r2SCAN+rVV10 with HSE06 band edges run on YPt2(110) on top of cubic GeTe(111), fit 2 (remark: this method failed a lab check: a barrier's change between two metals on one substrate) finished: electron barrier height = 0.362 eV, hole barrier height = -0.0808 eV
r2SCAN with HSE06 band edges run on Zn on AlGaSb2(001) (remark: this method failed a lab check: a barrier's change between two contacts on one III–V crystal; this method failed a lab check: a barrier's change between two nitrides or other such compounds on Si or Ge) finished: electron barrier height = 0.53 eV, hole barrier height = 0.32 eV
r2SCAN+rVV10 with HSE06 band edges run on Ta2N(10-10) on top of SiC(110) [F-43m] (remark: this method failed a lab check: a barrier's change between two metals on one substrate) finished: electron barrier height = 0.88 eV, hole barrier height = 1.34 eV
r2SCAN+rVV10 with HSE06 band edges run on C2/m TaAs2(100) on P63mc ZnS(0001)A [4H polytype] (remark: this method failed a lab check: a barrier's change between two metals on one substrate) finished: electron barrier height = 1.59 eV, hole barrier height = 1.85 eV
r2SCAN with HSE06 band edges run on RhSn on InGaAs2(001) (remark: this method failed its lab check) finished: electron barrier height = 0.00 eV, hole barrier height = 0.52 eV
r2SCAN+rVV10 with HSE06 band edges run on Sm(0001) on top of RbO(011) (remark: this method failed a lab check: a barrier's change between two metals on one substrate; 4f levels left out) finished: electron barrier height = 2.63 eV, hole barrier height = 0.86 eV
r2SCAN with HSE06 band edges run on TaCr2 on Ga2AsSb(110) (remark: this method failed its lab check) finished: electron barrier height = 0.20 eV, hole barrier height = 0.22 eV
r2SCAN+rVV10 with HSE06 band edges run on NiAl(110) on top of MgCN2(11-20) (remark: this method failed a lab check: a barrier's change between two metals on one substrate) finished: electron barrier height = 2.68 eV, hole barrier height = 2.35 eV